{"compound": "C10H12N2O10Zn2", "space_group": "P21/c", "method": "r²SCAN+SOC", "SOC-corrected r2SCAN band gap [eV]": 3.00}